crystal & symmetry & theory & E above hull [meV atom⁻¹] & E$_{coh}$ per atom [eV atom⁻¹] & mass per unit volume [g cm⁻³] \\
\hline
ZnIn$_{2}$SeS$_{3}$ & P2/m, monoclinic & r2SCAN+rVV10 & 13 & 3.50 & 4.70 \\